DFT results

Calculations on Cu₆Au₅Zn [Immm] with r²SCAN yield an E_f of -0.1 eV atom⁻¹.
Calculations on MgZnHfGeO₆ [P2₁/c] (spin polarisation off) with r²SCAN yield an E_f of -2.6 eV atom⁻¹.
Calculations on ScNiGa [Pnma] with r²SCAN yield an E_f of -0.7 eV atom⁻¹.
With r²SCAN, we obtain for ScNiGa₄ [Cmcm] an E_f of -0.5 eV atom⁻¹.
With r²SCAN, we obtain for orthorhombic BaZn₂As₂ an E_f of -0.8 eV atom⁻¹.
Calculations on Ca2NiPt2 [Immm] with r²SCAN yield an E_f of -0.8 eV atom⁻¹.
With PBEsol+D3(BJ), we obtain for LaAgIn₅ [P4/mmm] an E_f of -0.3 eV atom⁻¹.
With r2SCAN-L, we obtain for ordered Hf₀.₅Zr₁.₅SnAs [P3m1] an E_f of -0.8 eV atom⁻¹.
With r²SCAN, we obtain for CoPtZn₂ [P4/mmm] an E_f of -0.3 eV atom⁻¹.
With DFT-LDA, we obtain for RbKZrCl₆ [I4̄] (remark: doubtful: it includes the strain energy of another functional's geometry) an E_f of -2.1 eV atom⁻¹.
With r²SCAN, we obtain for Hf₂NbZn [P4/mmm] an E_f of -0.1 eV atom⁻¹.
With optB86b-vdW, we obtain for TiCd₂ [P6/mmm] an E_f of 0.1 eV atom⁻¹.